Simulation summary

Formula  Symmetry  Theory  Remark  Result
Na2EuGe6O14  C2  DFT (r2SCAN)  -  magnetic moment per formula unit 6.85 μB
Y2Ag2In  I4/mmm  DFT (r2SCAN)  -  magnetic moment 0.00 μB/formula unit
Tl2AgAuHfTe4  Pccm  DFT (r2SCAN)  -  total spin moment 0.00 μB/formula unit
TmIr2Zn4  P4_2/mnm  DFT (r2SCAN)  4f moments left out  total spin moment 0.00 μB per formula unit
Ge4SiO4Te2Se4  I-4  DFT (r2SCAN)  -  total magnetic moment 0.00 μB per formula unit
Sr6In2ON  Fm-3m  r2SCAN+rVV10  -  total magnetic moment 0.00 μB per formula unit
Zr3Ag2Al  P4/mmm  DFT (r2SCAN)  -  total magnetic moment 0.00 μB per formula unit
NiPd2O5  P-3  r2SCAN+U  the magnetic order is undecided  magnetic moment 0.00 μB/formula unit
Y12Ni6Si  Im-3  DFT (r2SCAN)  -  magnetic moment 1.45 μB/formula unit
ZrICl  P3m1  r2SCAN+rVV10  -  total magnetic moment per formula unit 0.00 μB
AlCl2F  Cmc2_1  optB86b-vdW  -  total magnetic moment per formula unit 0.00 μB
CdNi2O3  P2_1/m  r2SCAN+U  -  magnetic moment per formula unit 0.00 μB